DFT results

NiGa2S4 [C2] by r2SCAN => vibrational entropy at 50 K 18.9 J/(mol K), vibrational entropy at 100 K 60.2 J/(mol K), vibrational entropy at 200 K 137.9 J/(mol K), vibrational entropy at 298 K 196.0 J/(mol K), vibrational entropy at 600 K 310.8 J/(mol K), vibrational entropy at 1000 K 398.3 J/(mol K)
Zr3O3N2 [Cmc21] by r2SCAN => vibrational entropy at 50 K 6.4 J/(mol K), vibrational entropy at 100 K 31.2 J/(mol K), vibrational entropy at 200 K 92.0 J/(mol K), vibrational entropy at 298 K 145.6 J/(mol K), vibrational entropy at 600 K 264.8 J/(mol K), vibrational entropy at 1000 K 361.6 J/(mol K)